Calculated properties

When trigonal Mo3WSe4S4 [P3m1, No. 156] is calculated with r2SCAN+rVV10, the computed least direct gap is 0.82 eV and the computed band gap with spin-orbit coupling is 0.59 eV.
We ran r2SCAN on YMgSn2 [I-42m] and found that its reflectance (450 nm) is 61 %, its reflectance (550 nm) is 59 %, its reflectance (633 nm) is 59 % and its reflectance (650 nm) is 59 %.
When the (0001) facet of rhombohedral Al2Ga2Ge4TeSe3 [R3m, No. 160] (against: TiO2) is calculated with r2SCAN (remark: from the mean of two unlike faces), the surface semilocal ionisation energy is 4.67 eV and the surface semilocal electron affinity is 3.81 eV.
When HfVP [Pnma] is calculated with r2SCAN, the rms displacement at 298 K (Hf, a) is 0.055 Å, the rms displacement at 298 K (Hf, b) is 0.053 Å, the rms displacement at 298 K (Hf, c) is 0.054 Å, the rms displacement at 298 K (V, a) is 0.055 Å, the rms displacement at 298 K (V, b) is 0.062 Å and the rms displacement at 298 K (V, c) is 0.052 Å.